First-principles data

FeNi5Te6 (space group R-3)
functional: DFT-r2SCAN
remark: doubtful
volume: 19.1 Å³/atom

OsGaO4 (space group No. 14), under biaxial strain of -1% in the (100) plane
functional: v2-sregTM
density of states within about 0.4 eV of the Fermi level: 0.539 states/eV per atom